Na5SrNbP4 (space group Cc) | r2SCAN | E_above_hull 0.0 meV/atom | cohesive energy E_c 3.24 eV atom⁻¹ | D_calc 2.53 g/cc
barium palladium oxide Ba₄PdO₆ (space group No. 167) | r2SCAN | heat capacity per unit mass at constant volume and 298 K 0.317 J g⁻¹ K⁻¹
intermetallic YPd₄Zn₂Al (space group No. 166) | r2SCAN | L* value 81 | CIELAB a* 3 | yellowness (b*) 18 | CIELAB chroma 19
MgHgSe2 (space group R3m) | r2SCAN+rVV10 | shear modulus μ 14.5 GPa | Young's modulus 39.7 GPa | Poisson ratio 0.37 | D_calc 5.79 g/cc | bulk modulus B 51.4 GPa | A^U 1.4